compound & space group & method & lightness (L*) & redness (a*) & CIELAB b* (+ yellow, − blue) & C* value in CIELAB color space \\
\hline
Ti7GaN2 & Fm-3m & DFT-r2SCAN & 77 & -3 & 1 & 3 \\
Ca$_{2}$PdGa$_{6}$ & P$\bar{3}$m1, trigonal & DFT-r2SCAN & 85 & 0.00 & 7 & 7 \\
VCoNi$_{2}$ & I$\bar{4}$m2, tetragonal & DFT-r2SCAN & 85 & 1 & -5 & 5 \\
Pd2Pt7CuSb2 & Cmmm & DFT-r2SCAN & 84 & 0.00 & 1 & 1 \\